## CeCuNpS4 in P2_1/m
DFT (r2SCAN) results
cell volume V (Z = 2): 294.4 Å³

## MoNi2 in Cmcm
DFT (PBEsol) results
cell volume V: 142.6 Å³
number of formula units Z: 4

## TaC in P63/mmc
r²SCAN+rVV10 results
cell volume V: 267.1 Å³
number of atoms in the cell: 24

## Cr2Nb3 in P4/mmm
DFT (PBEsol) results
cell volume V (Z = 2): 149.5 Å³

## HfSiC2 in P3m1
DFT (PBE) results
cell volume V (Z = 2): 106.1 Å³

## antifluorite Li2Se
DFT (r2SCAN) results
cell volume V: 216.8 Å³
number of formula units Z: 4

## kesterite Cu2CdGeS4 in I-4
DFT (r2SCAN) results
cell volume V: 317.6 Å³
number of formula units Z: 2

## AcSe2Tl in R-3m
PET-MAD-S 1.6 (machine-learned potential) results
cell volume V (hexagonal axes): 411.0 Å³
number of formula units Z: 3